DFT results

[r2SCAN] orthorhombic RbEuPO4 (#62): conduction-band effective mass along b = 0.43 m_0, me* along c = 0.48 m_0, a-axis electron effective mass = 0.53 m_0
[r2SCAN] CuPO4 (Pnma): conduction-band effective mass along b = 0.22 m_0, a-axis electron effective mass = 1.2 m_0, me* along c = 7.4 m_0
[r2SCAN+rVV10] tetragonal Sr5Bi2OS (#123): ab-plane effective electron mass = 0.21 m_0, me* along c = 0.97 m_0
[r2SCAN+rVV10] TlTaOBr4 (C2): me* along c = 0.38 m_0, conduction-band effective mass along b = 1.1 m_0
[r2SCAN+rVV10] monoclinic Tl2HfBr2Cl4 (#12): electron effective mass perpendicular to the bc plane = 1.2 m_0, conduction-band effective mass along b = 2.8 m_0, me* along c = 3.0 m_0
[r2SCAN] chalcopyrite Ga2AsP (I-42d): ab-plane effective electron mass = 0.18 m_0, me* along c = 0.17 m_0
[r2SCAN+rVV10] monoclinic C6H4N6O8Pb3 (#15): me* (13° from [101]) = 0.83 m_0, me* (5° from [10−1]) = 2.2 m_0, conduction-band effective mass along b = 2.2 m_0
[r2SCAN+U] monoclinic Ba3CrTa2O9 (#12): electron effective mass perpendicular to the bc plane = 1.0 m_0, conduction-band effective mass along b = 1.5 m_0, me* along c = 4.0 m_0
[r2SCAN+U] Mn6O7F5 (P1): me* (10° from [1−10]) = 1.1 m_0, effective mass of electrons at an angle of 11° to the normal of the ab plane = 3.9 m_0, me* (9° from [110]) = 15 m_0
[r2SCAN+U] monoclinic CaSnVO5 (#15): conduction-band effective mass along b = 2.5 m_0, a-axis electron effective mass = 5.5 m_0
[r2SCAN+rVV10] rhombohedral K2AgAsCl6 (#148): ab-plane effective electron mass = 0.51 m_0, me* along c = 0.46 m_0
[r2SCAN+rVV10] monoclinic KBiSn2F8 (#10): a-axis electron effective mass = 0.75 m_0, conduction-band effective mass along b = 0.82 m_0, me* along c = 22 m_0
[r2SCAN+U+rVV10] V3O7 (Pmmn): a-axis electron effective mass = 2.1 m_0, conduction-band effective mass along b = 27 m_0
[r2SCAN] rhombohedral LuBi(BO3)2 (#148): ab-plane effective electron mass = 1.1 m_0, me* along c = 1.4 m_0
[r2SCAN+rVV10] C15H23AlSi (P-1): me* (8° from [110]) = 1.9 m_0, me* (8° from [1−10]) = 8.9 m_0, effective mass of electrons at an angle of 6° to the normal of the ab plane = 35 m_0
[r2SCAN] triclinic ZnGa2Se2S2 (#1): me* (17° from [01−1]) = 0.20 m_0, electron effective mass me* at 3° from a = 0.21 m_0, effective mass of electrons at an angle of 22° to the normal of the ab plane = 0.26 m_0
[r2SCAN+rVV10] monoclinic C12H12N6O8 (#14): a-axis electron effective mass = 1.7 m_0, conduction-band effective mass along b = 4.8 m_0
[r2SCAN+U] monoclinic Ca2Gd2NiMnO8 (#8): conduction-band effective mass along b = 2.8 m_0, a-axis electron effective mass = 3.6 m_0, me* along c = 16 m_0
[r2SCAN] monoclinic K2La2O(BO3)2 (#14): conduction-band effective mass at 15° from the c axis = 1.1 m_0, conduction-band effective mass along b = 1.2 m_0, electron eff. mass (15° off the (100) normal) = 1.5 m_0
[r2SCAN] monoclinic CaBeSiO4 (#8): effective mass of electrons at an angle of 7° to the normal of the ab plane = 0.53 m_0, conduction-band effective mass along b = 0.55 m_0, electron effective mass me* at 7° from a = 0.60 m_0
[r2SCAN+rVV10] monoclinic C12H10Br2Se2 (#4): conduction-band effective mass along b = 0.76 m_0, a-axis electron effective mass = 1.5 m_0
[r2SCAN] tetragonal KNa2NiO2 (#139): me* along c = 17 m_0
[r2SCAN] monoclinic CsAg3S2 (#12): conduction-band effective mass along b = 0.28 m_0, me* (3° from [10−1]) = 0.29 m_0, effective mass of electrons at an angle of 20° to the normal of the ab plane = 0.32 m_0
[r2SCAN] monoclinic Bi2ZnPtO6 (#14): conduction-band effective mass at 4° from the c axis = 0.66 m_0, conduction-band effective mass along b = 0.79 m_0, electron eff. mass (4° off the (100) normal) = 0.97 m_0
[r2SCAN+rVV10] rhombohedral TaNSe (#166): ab-plane effective electron mass = 1.3 m_0, me* along c = 1.9 m_0
[r2SCAN] CsLa(SeO3)2 (C2/c): electron eff. mass (16° off the (100) normal) = 1.2 m_0, conduction-band effective mass at 16° from the c axis = 4.4 m_0, conduction-band effective mass along b = 9.6 m_0
[r2SCAN+rVV10] monoclinic Tl2NdSmSe4 (#10): a-axis electron effective mass = 0.54 m_0, conduction-band effective mass along b = 0.60 m_0, effective electron mass along c* = 4.7 m_0
[r2SCAN+U] monoclinic Na2FeAtO6 (#14): conduction-band effective mass along b = 0.59 m_0, electron effective mass me* at 2° from a = 0.65 m_0, effective mass of electrons at an angle of 2° to the normal of the ab plane = 0.89 m_0
[r2SCAN] tetragonal CdFePa2O8 (#82): ab-plane effective electron mass = 9.6 m_0, me* along c = 16 m_0
[r2SCAN+U] LiAc2WO6 (P21/c): conduction-band effective mass along b = 3.5 m_0, effective mass of electrons at an angle of 22° to the normal of the ab plane = 4.4 m_0, me* (13° from [10−1]) = 6.8 m_0
[r2SCAN+U] tetragonal K2NiF5 (#123): ab-plane effective electron mass = 27 m_0
[r2SCAN+rVV10] monoclinic CoSeCl (#11): electron effective mass me* at 8° from a = 0.58 m_0, conduction-band effective mass along b = 0.77 m_0, effective mass of electrons at an angle of 8° to the normal of the ab plane = 1.4 m_0